1. Rh7 Zn1 (space group Fm3̄m): DFT (r2SCAN) ΔHf -0.09 eV atom⁻¹
2. Ni2 Sc2 Ti1 (space group P4/mbm): DFT (r2SCAN) Sc 3d partial density of states at the Fermi level per eV per Sc atom 1.03, Ti 3d partial density of states at the Fermi level per eV per Ti atom 1.17, Ni 3d partial density of states at the Fermi level per eV per Ni atom 0.41
3. TlAgMnCl5 (space group P-1): r2SCAN+U+rVV10 convex hull distance ΔE_hull 49 meV atom⁻¹, ρ 4.61 g/cm^3, spin-orbit-corrected formation energy per atom -1.067 eV atom⁻¹
4. La4S2I3 (space group P-3m1): r2SCAN+rVV10 ρ 5.77 g/cm^3, E_compound − E_competing phases 18 meV atom⁻¹, E_coh 4.99 eV atom⁻¹, density of states at the Fermi level 0.60 per eV per atom
5. Tl2Ag2GeTe4 (space group Fmm2), (110) surface: r2SCAN+rVV10 specific surface energy 0.31 J m⁻²
6. Be2 Mg1 Te3 (space group Cc): Boltzmann equation in r2SCAN+rVV10 fraction of the phonon thermal conductivity carried by interband tunneling at 300 K (r2SCAN BTE) 0.72 %, anisotropy factor κ_lat(max)/κ_lat(min) at T = 300 K from the BTE with the r2SCAN meta-GGA 1.09, minimum over directions of the lattice thermal conductivity κl at 300 K from r2SCAN Boltzmann transport 14.66 W/m-K, average phonon broadening relative to mode frequency at 300 K from the BTE with the r2SCAN functional 0.53 %, direction-averaged lattice thermal conductivity κL at 300 K from dispersion-corrected r2SCAN 15.5 W/m-K
7. Ga1 La2 Se1 (space group Cmcm): r2SCAN+rVV10 Drude plasma energy ħΩ_p 2.57 eV, rms band velocity at the Fermi level 3.58 ×10⁵ m/s, product of electrical resistivity ρ and carrier mean free path λ 29.8 ×10⁻¹⁶ Ω m², ωp,min 1.77 eV, max. plasma freq. 3.32 eV, ρ × λ (best axis) 19.1 ×10⁻¹⁶ Ω m²
8. Bi2 Mn1 Pd8 (space group Immm): DFT (r2SCAN) electric field gradient Vzz at Mn -0.44 ×10²¹ V/m², asymmetry parameter of the electric field gradient at Mn 0.20, magnitude of e²qQ/h at the Mn site 3.50 MHz, highest NQR transition frequency for Mn 1.04 MHz, electric field gradient Vzz at Bi -18.7 ×10²¹ V/m², asymmetry parameter of the electric field gradient at Bi 0.56